Ti3SbN (Pm-3m), double counting: fixed, kelvin: 600 by PBEsol+DMFT at 600 K with a fixed double counting => magnetic-ion character at the poorer band edge in DMFT, set to 0 if gapless or if a wide band determines the gap 0.0 %, electronic heat capacity coefficient by DMFT 57.5 mJ/(mol K²)
NaPd3O4 (sodium palladium oxide) (Pm-3n) by PBEsol+DMFT at 600 K => magnetic-ion character at the poorer band edge in DMFT, set to 0 if gapless or if a wide band determines the gap 0.0 %, electronic heat capacity coefficient by DMFT 6.40 mJ/(mol K²)
BaLa2Ti2O7 (barium lanthanum titanium oxide) (I4/mmm), double counting: following, kelvin: 600 by PBEsol+DMFT at 600 K => magnetic-ion character at the poorer band edge in DMFT, set to 0 if gapless or if a wide band determines the gap 0.0 %, electronic heat capacity coefficient by DMFT 24 mJ/(mol K²)
Ca2Rh3O8 (calcium rhodium oxide) (R-3m), double counting: following, kelvin: 600 by PBEsol+DMFT at 600 K => magnetic-ion character at the poorer band edge in DMFT, set to 0 if gapless or if a wide band determines the gap 0.0 %, electronic heat capacity coefficient by DMFT 38 mJ/(mol K²)
Ti3TlH3 (titanium thallium hydride) (Pm-3n), double counting: fixed, kelvin: 600 by PBEsol+DMFT at 600 K with a fixed double counting => magnetic-ion character at the poorer band edge in DMFT, set to 0 if gapless or if a wide band determines the gap 0.0 %, electronic heat capacity coefficient by DMFT 19.6 mJ/(mol K²)
cubic monostrontium ruthenate (SrRuO3) (Pm-3m), double counting: following, kelvin: 600 by PBEsol+DMFT at 600 K => magnetic-ion character at the poorer band edge in DMFT, set to 0 if gapless or if a wide band determines the gap 0.0 %, electronic heat capacity coefficient by DMFT 39.0 mJ/(mol K²) [experimental value: SrRuO3 (Pnma): Sommerfeld coefficient = 33 mJ/(mol K²)]
Co3FeSe8 (cobalt iron selenide) (P2/m), double counting: fixed, kelvin: 600 by PBEsol+DMFT at 600 K with a fixed double counting => magnetic-ion character at the poorer band edge in DMFT, set to 0 if gapless or if a wide band determines the gap 0.0 %, electronic heat capacity coefficient by DMFT 54 mJ/(mol K²)
AcTiO3 (actinium titanium oxide) (R-3c), double counting: following, kelvin: 600 by PBEsol+DMFT at 600 K => magnetic-ion character at the poorer band edge in DMFT, set to 0 if gapless or if a wide band determines the gap 0.0 %, electronic heat capacity coefficient by DMFT 11.0 mJ/(mol K²)